| Formula | Symmetry | Functional | Optical absorption coefficient for vertical transitions at a wavelength of 589 nm [per μm] | Theoretical maximum power conversion efficiency of a 0.5 μm thick solar cell from direct absorption [%] |
|---|---|---|---|---|
| MoP2O7 | No. 205 | r2SCAN+U shifted to the HSE06 gap | 4.1 | 20.7 |